Simulation summary

## InSr12Zn6 (No. 204)
r2SCAN results
remark: metallic, and in good metals electrons carry most of the heat
bulk over shear modulus: 1.96
longitudinal sound speed: 2.94 km/s
transverse sound speed: 1.62 km/s
mean sound speed: 1.80 km/s
Debye temperature: 161 K
minimum lattice thermal conductivity: 0.31 W/(m K)

## Ni(NO3)2·4H2O (No. 2)
r2SCAN+U+rVV10 results
bulk over shear modulus: 2.31
longitudinal sound speed: 4.64 km/s
transverse sound speed: 2.43 km/s
mean sound speed: 2.72 km/s
Debye temperature: 396 K
minimum lattice thermal conductivity: 1.3 W/(m K)